When Cu5Cr2O10 (space group #2) (temperature: 300) is calculated with Boltzmann equation in PET-OMat, on a structure that the potential relaxed and DFT didn't, the average fractional linewidth Γ/ω at room temperature from the phonon BTE with an ML potential is 18.06 %.
When MnBO3 (space group #15) (temperature: 300) is calculated with Boltzmann equation in PET-OMat, on a structure that the potential relaxed and DFT didn't, the average fractional linewidth Γ/ω at room temperature from the phonon BTE with an ML potential is 1.12 %, the relative coherence contribution to the lattice thermal conductivity at room temperature (BTE, machine-learned potential) is 2.80 %, the relative contribution of four-phonon processes to the scattering of heat-carrying modes at room temperature, from the Boltzmann transport equation with a machine-learned potential is 5.7 % and the Λ_50 at room temperature (phonon BTE, MLIP) is 18.7 nm.
We ran Boltzmann equation in PET-MAD, on a structure that the potential relaxed and DFT didn't on SrZnI4 (space group #14) (temperature: 300) and found that its average fractional linewidth Γ/ω at room temperature from the phonon BTE with an ML potential is 11.74 %.
When GdBiTi2O7 (space group #4) (temperature: 300) is calculated with Boltzmann equation in PET-OMat, on a structure that the potential relaxed and DFT didn't, the average fractional linewidth Γ/ω at room temperature from the phonon BTE with an ML potential is 5.58 %, the relative coherence contribution to the lattice thermal conductivity at room temperature (BTE, machine-learned potential) is 70.95 %, the relative contribution of four-phonon processes to the scattering of heat-carrying modes at room temperature, from the Boltzmann transport equation with a machine-learned potential is 11.6 % and the Λ_50 at room temperature (phonon BTE, MLIP) is 1.4 nm.